La<sub>3</sub>NiC<sub>4</sub> (No. 12) by DFT-r2SCAN => bulk modulus K 91 GPa
C<sub>4</sub>H<sub>14</sub>Cl<sub>2</sub>N<sub>2</sub>S<sub>2</sub>Te (No. 2) by r2SCAN+rVV10 => bulk modulus K 12 GPa
sumanene (C<sub>21</sub>H<sub>12</sub>) by r2SCAN+rVV10 => bulk modulus K 13 GPa
Sc8SnGe3Se4 (R-3m) by PET-OMAD-S (machine-learned potential) => bulk modulus K 76 GPa
MnGaO<sub>3</sub> (No. 51) by DFT-r2SCAN => bulk modulus K 111 GPa
ordered TiS<sub>0.5</sub>Se<sub>0.5</sub>Te (No. 156) by rVV10 => bulk modulus K 33 GPa
SrLaON (No. 123) by DFT-r2SCAN => bulk modulus K 112 GPa
C<sub>9</sub>H<sub>7</sub>FO<sub>2</sub>S (No. 2) by r2SCAN+rVV10 => bulk modulus K 13 GPa
AgIn<sub>2</sub>AsS<sub>2</sub> (No. 119) by PET-MAD-S 1.6+D3(BJ) (machine-learned potential) => bulk modulus K 57 GPa
Zr<sub>2</sub>HgAl (No. 123) by DFT-r2SCAN => bulk modulus K 109 GPa
LuY5Cu6Ge6 (P3m1), no spin by r2SCAN+rVV10 => bulk modulus K 91 GPa
EuZnGe (No. 194) by r2SCAN+rVV10 => bulk modulus K 59 GPa